formula & symmetry & system & theory & remark & result \\
\hline
Sr₂MnO₃Cl(100) surface & P4/nmm & thickness t = 5.8 Å & DFT (LDA) & doubtful: it includes the strain energy of another functional's geometry & γ_surf 1.18 J m⁻² \\
Ca₂MnTaO₆ & P2₁/m & - & DFT-r2SCAN & - & highest magnetic moment on any atom 3.30 μB; volume magnetization μ0M 0.00 T; magnetic energy difference ΔE = E_other − EFM (lowest-energy other order) -5 meV per magnetic atom \\
TiSnCl₆(2-1-13) surface & R3 & - & r2SCAN+rVV10 & - & γ_surf 0.23 J m⁻² \\
EuLu₂Te₄ & P2/m & - & r2SCAN+rVV10 & - & site-resolved magnetic moment (Eu) 6.87 μB \\
Hf₂Co₃Zn & R-3m & - & DFT-r2SCAN & - & molecular-field ordering temperature 855 K; asymptotic Curie temperature 855 K \\
Ba₆Sr₅Mg & Immm & - & DFT-r2SCAN & - & average net Bader charge per Ba atom 0.50 e; average net Bader charge per Sr atom -0.29 e; average net Bader charge per Mg atom -1.55 e \\
Pt₂RhSe₆ & C2/m & - & r2SCAN+rVV10 & - & average net Bader charge per Pt atom 0.14 e; average net Bader charge per Rh atom 0.31 e; average net Bader charge per Se atom -0.10 e \\
KAgO₂ & C2/m & - & SevenNet-l3i5 (machine-learned potential) & - & softest optical mode frequency at q = 0 (negative if unstable) 82.94 cm⁻¹ \\
MnTi(SO4)3 & R3c & - & r2SCAN+U & - & ΔHf -1.93 eV atom⁻¹ \\
Ti₆CTe & R-3m & - & DFT-r2SCAN & - & electric field gradient Vzz at Te 7.79 ×10²¹ V/m²; quadrupole asymmetry parameter for tellurium 0.00 \\
Sc₂FeSn₂ & C2/m & 119Sn Mössbauer parameters & DFT-r2SCAN & - & ⟨δ⟩ relative to CaSnO₃ or SnO₂ 1.75 mm/s \\
Ti₄NbNi₄P₄ & I4/m & - & DFT-r2SCAN & - & reflectance at 450 nm 50 %; reflectance at 550 nm 48 %; reflectance at 633 nm 49 %; reflectance at 650 nm 50 % \\